## trirutile nickel tantalate
r2SCAN+U results
volume of the unit cell (Z = 2): 203.9 Å³
volume per atom: 11.33 Å³

## MgHfZn2 in Fm-3m, #225
DFT-PBEsol results
volume of the unit cell (16 atoms): 269.7 Å³

## HfIrIn in P-62m, #189
DFT-PBEsol results
volume of the unit cell (9 atoms): 163.1 Å³

## magnesium hexafluorostannate (MgSnF6) in P312, #149
vdW-DF2 results
volume of the unit cell: 105.4 Å³
number of atoms in the cell: 8

## V2Mo3O14 in P2_1/m, #11
DFT (r2SCAN) results
volume of the unit cell (Z = 2): 515.7 Å³

## HoFe2Ge2 in I4/mmm, #139
DFT (r2SCAN) results
volume of the unit cell: 165.0 Å³
number of atoms in the cell: 10

## Sr2ZrCl8 in C2/c, #15
r2SCAN+rVV10 results
volume of the unit cell (Z = 4): 1197 Å³
volume per atom: 27.20 Å³

## InB4P5 in R3m, #160
SOGGA results
volume of the unit cell (hexagonal axes): 403.9 Å³
number of formula units Z: 3